DFT results

## orthorhombic SnS in Pnma, (001) in-plane biaxial strain of +3%
HSE06 hybrid DFT results
largest Sn–ligand distance in the first coordination shell: 2.683 Å
εzz (z normal to the (001) plane): -3.634 %